Calculated properties

[r2SCAN+rVV10 shifted to the HSE06 gap] orthorhombic SrPb2SnCl8 in Pmmm, no. 47: long-wavelength index of refraction = 2.03, high-frequency relative permittivity = 4.13, n(589 nm) = 2.10, long-wavelength birefringence = 0.004, optical birefringence at 589 nm = 0.005, Vd = 22
[r2SCAN] rhombohedral MgNi4Al3 in R-3m, no. 166: interband ε2 at 3 eV = 9.7, interband ε2 at 5 eV = 7.9
[r2SCAN] rhombohedral BaPbF6 (barium hexafluoroplumbate) in R-3, no. 148: formation enthalpy = -2.96 eV atom⁻¹
[r2SCAN+rVV10] amorphous Si68B32 oxide (remark: a learned potential made the glass): cv (harmonic, 500 K) = 1.03 kJ/(kg K), cv (harmonic, 600 K) = 1.11 kJ/(kg K)
[r2SCAN] orthorhombic Mg2RhIn3 in Pmma, no. 51: elastic modulus c44 = 24.1 GPa, elastic modulus c55 = 16.9 GPa, elastic modulus c66 = 43.1 GPa
[r2SCAN] Li2LaNpO2Te2 in P4mm: formation enthalpy = -2.37 eV atom⁻¹
[r2SCAN] tetragonal Ti2PdAg in P4/mmm, no. 123: min. optical phonon freq. at Γ (imag. as negative) = 88.15 cm⁻¹
[r2SCAN+rVV10 with HSE06 band edges] Pm-3n Cr3Si(110) on F-43m LuNiSb(110) (remark: this method failed a lab check: a barrier's change between two metals on one substrate): electron barrier height = 0.29 eV, hole barrier height = 0.05 eV
[r2SCAN+rVV10 shifted to the HSE06 gap] tetragonal BiCu2AlSe4 in I-42m, no. 121: long-wavelength index of refraction = 2.97, high-frequency relative permittivity = 8.82, n(589 nm) = 3.56, long-wavelength birefringence = 0.197, optical birefringence at 589 nm = 0.494, lowest photon energy with direct absorption coefficient α_dir ≥ 1 μm⁻¹ = 1.71 eV
[r2SCAN with HSE06 band edges] Al2GeO4F2 in Pnma, O on F's site, in the growth that favours it most (remark: further charges may be stable): formation energy at the VBM for charge state 0 = 1.75 eV, formation energy at the VBM for charge state -1 = 4.58 eV
[r2SCAN+U] triclinic VOF2 (vanadium oxydifluoride) in P1, no. 1: per-atom electron population of the occupied V(3d) states = 2.9, vanadium 3d band centre (filled states only, valence band top at zero) = -3.70 eV, per-atom electron population of the occupied O(2p) states = 4.6, oxygen 2p band centre (filled states only, valence band top at zero) = -3.71 eV, per-atom electron population of the occupied F(2p) states = 5.6, fluorine 2p band centre (filled states only, valence band top at zero) = -4.84 eV
[r2SCAN] Hf7Co2As2 in Imm2: reflectance (λ = 450 nm) = 48 %, reflectance (λ = 550 nm) = 49 %, reflectance (λ = 633 nm) = 48 %, reflectance (λ = 650 nm) = 48 %
[DSH] KLiSe in P-6m2, on the lattice of KLiS: theoretical smallest valence-to-conduction band gap at the same k-point = 4.425 eV
[r2SCAN] BaLaSi2 in Amm2: formation enthalpy = -0.59 eV atom⁻¹
[PBE] hexagonal Ti2InC in P63/mmc, no. 194 (remark: the same as without the splitting, since it is a metal in PBE): maximum Gamma-point phonon wavenumber with the LO-TO correction = 624 cm⁻¹
[r2SCAN] trigonal NaFeO6I in P312, no. 149, at 5 GPa: unit-cell parameter a = 4.946 angstrom, c-axis length = 4.832 angstrom, density = 4.893 g/cm^3, ⟨dNN⟩ = 1.920 angstrom, mean Na-site bond distance (CN = 6) = 2.312 angstrom
[r2SCAN] monoclinic KBe2ScF8 in C2/m, no. 12: effective electron mass in the b direction = 8.4 m_e
[r2SCAN] hexagonal Nb4GeC2S in P-6m2, no. 187: DOS at EF = 0.44 per eV per atom
[PBEsol] Y4SeO2 in R-3m: formation enthalpy = -2.14 eV atom⁻¹
[optB86b-vdW] monoclinic Cs3Nb2AsSe11 in Cc, no. 9: unit-cell parameter a = 15.194 angstrom, b-axis lattice constant = 13.753 angstrom, c-axis length = 10.177 angstrom, β = 97.92 degrees
[HSE06] MgFe6P4 in P-6m2, As substituting for P (6-fold site), 1 in 12 (remark: doubtful: it includes the strain energy of another functional's geometry): substitution energy = 1.05 eV
[r2SCAN] Sn4PbS2Se3 in Imm2: mean separation ⟨d⟩ between tin and its 6 closest neighbors = 3.006 angstrom
[r2SCAN+U] monoclinic Sr2NiPaO6 in C2/m, no. 12: effective density of states in the valence band at 300 K = 2.5e+19 cm⁻³, valence-band separation Ev1 − Ev2 within the VBM spin channel = 0.91 eV, energy spacing ΔE between the α- and β-spin valence-band tops = 0.63 eV
[HSE06 + SOC] spinel Y2ZnS4, conduction electrons: Seebeck coefficient at 900 K and a carrier concentration of 1e+18 cm⁻³ = -474 uV/K, Seebeck coefficient at 900 K and a carrier concentration of 1e+19 cm⁻³ = -279 uV/K, Seebeck coefficient at 900 K and a carrier concentration of 1e+20 cm⁻³ = -114 uV/K